* In3NiSr (I4mm): r²SCAN optical absorption per unit volume of a small spherical particle in water between 400 and 700 nm 19 μm²/μm³, optical absorption per unit volume of a small spherical particle in water between 700 and 1350 nm 5.7 μm²/μm³
* SnCuRu2Sc4 (R-3m): r²SCAN optical absorption per unit volume of a small spherical particle in water between 400 and 700 nm 15 μm²/μm³, optical absorption per unit volume of a small spherical particle in water between 700 and 1350 nm 7.7 μm²/μm³
* PdSb (P21/m): r²SCAN optical absorption per unit volume of a small spherical particle in water between 400 and 700 nm 16 μm²/μm³, optical absorption per unit volume of a small spherical particle in water between 700 and 1350 nm 3.4 μm²/μm³
* Mo2Ta2C3 (C2/m): r²SCAN optical absorption per unit volume of a small spherical particle in water between 400 and 700 nm 12 μm²/μm³, optical absorption per unit volume of a small spherical particle in water between 700 and 1350 nm 4.3 μm²/μm³
* Cu5Pt3 (Cmmm): r²SCAN optical absorption per unit volume of a small spherical particle in water between 400 and 700 nm 17 μm²/μm³, optical absorption per unit volume of a small spherical particle in water between 700 and 1350 nm 4.4 μm²/μm³
* BaPt (Cmcm): r²SCAN optical absorption per unit volume of a small spherical particle in water between 400 and 700 nm 13 μm²/μm³, optical absorption per unit volume of a small spherical particle in water between 700 and 1350 nm 4.0 μm²/μm³
* CuRuSc2 (P4/mmm): r²SCAN optical absorption per unit volume of a small spherical particle in water between 400 and 700 nm 18 μm²/μm³, optical absorption per unit volume of a small spherical particle in water between 700 and 1350 nm 6.2 μm²/μm³
* Ni9Ga2Al (P4/mmm): r²SCAN optical absorption per unit volume of a small spherical particle in water between 400 and 700 nm 17 μm²/μm³, optical absorption per unit volume of a small spherical particle in water between 700 and 1350 nm 3.0 μm²/μm³
* Co2ScSiB (I4mm): r²SCAN optical absorption per unit volume of a small spherical particle in water between 400 and 700 nm 18 μm²/μm³, optical absorption per unit volume of a small spherical particle in water between 700 and 1350 nm 5.5 μm²/μm³
* Hf2NbC3 (P-3m1): r²SCAN optical absorption per unit volume of a small spherical particle in water between 400 and 700 nm 12 μm²/μm³, optical absorption per unit volume of a small spherical particle in water between 700 and 1350 nm 11 μm²/μm³
* HfPd4Zn3 (Pmma): r²SCAN optical absorption per unit volume of a small spherical particle in water between 400 and 700 nm 18 μm²/μm³, optical absorption per unit volume of a small spherical particle in water between 700 and 1350 nm 5.2 μm²/μm³
* PdNi2Co (P4/mmm): r²SCAN optical absorption per unit volume of a small spherical particle in water between 400 and 700 nm 14 μm²/μm³, optical absorption per unit volume of a small spherical particle in water between 700 and 1350 nm 2.7 μm²/μm³
* ZnCu5Pd6 (Cmmm): r²SCAN optical absorption per unit volume of a small spherical particle in water between 400 and 700 nm 19 μm²/μm³, optical absorption per unit volume of a small spherical particle in water between 700 and 1350 nm 5.2 μm²/μm³
* CoTaTi2 (P4/mmm): r²SCAN optical absorption per unit volume of a small spherical particle in water between 400 and 700 nm 12 μm²/μm³, optical absorption per unit volume of a small spherical particle in water between 700 and 1350 nm 4.1 μm²/μm³
* LaRhS (P-6m2): r²SCAN optical absorption per unit volume of a small spherical particle in water between 400 and 700 nm 13 μm²/μm³, optical absorption per unit volume of a small spherical particle in water between 700 and 1350 nm 2.2 μm²/μm³
* RuThSi3 (I4mm): r²SCAN optical absorption per unit volume of a small spherical particle in water between 400 and 700 nm 11 μm²/μm³, optical absorption per unit volume of a small spherical particle in water between 700 and 1350 nm 4.1 μm²/μm³